Simulation summary

Calculations on the (01-12) facet of barium orthotellurate (No. 148) with band alignment in G0W0 (on r²SCAN's bands) (remark: about 1.0 eV less on a face of like energy) yield an IP (G0W0, most stable surface) of 5.43 eV and a surface electron affinity from one-shot GW of 0.36 eV.

With band alignment in G0W0 (on r²SCAN's bands), we obtain for the (0001) surface of RbScO2 (P63/mmc) an IP (G0W0, most stable surface) of 2.58 eV and a surface electron affinity from one-shot GW of -3.42 eV.

Calculations on the (001) facet of Sr<sub>2</sub>AlO<sub>3</sub>F (No. 129) with band alignment in G0W0 (on r²SCAN's bands) yield an IP (G0W0, most stable surface) of 5.16 eV and a depth of the G0W0 conduction band minimum below the vacuum level at the most stable surface of -1.10 eV.

Calculations on the (111) facet of NaBa<sub>2</sub>IO<sub>6</sub> (No. 225) with band alignment in G0W0 (on r²SCAN's bands) yield an IP (G0W0, most stable surface) of 5.65 eV and a depth of the G0W0 conduction band minimum below the vacuum level at the most stable surface of 0.39 eV.